DFT results

With r2SCAN meta-GGA, we obtain for Ti₄VN₅ (space group No. 87) a volume of the unit cell of 188.2 Å³ and a number of atoms in the cell of 20. With PET-OMAD-S (machine-learned potential), we obtain for ZrVSi₂ (space group No. 31) a volume of the unit cell of 120.2 Å³, a number of atoms in the cell of 8 and a volume per atom of 15.02 Å³. With SG4, we obtain for KCuC2 (space group P4/mmm) a volume of the unit cell of 89.15 Å³ and a number of atoms in the cell of 4. Calculations on PtAu₃ (space group No. 12) with EAM (force field) yield a volume of the unit cell (Z = 2) of 139.5 Å³. Calculations on PdPt₉Al₂ (space group No. 123) with r2SCAN meta-GGA yield a volume of the unit cell of 178.6 Å³ and a number of atoms in the cell of 12. Calculations on Ru (space group Fm-3m) with LAK yield a volume of the unit cell of 56.54 Å³ and a number of atoms in the cell of 4. With DFT (PBEsol), we obtain for Al₃As₂Sb (space group No. 8) a volume of the unit cell of 597.8 Å³ and a number of formula units Z of 4. With r2SCAN meta-GGA, we obtain for GaAl₂As₂P (space group No. 8) a volume of the unit cell of 264.2 Å³, a number of formula units Z of 2 and a volume per atom of 22.02 Å³.